DFT (PBEsol) run on monoclinic AuSbTe (C2/m, monoclinic) finished: unit-cell volume (12 atoms) = 312.2 Å³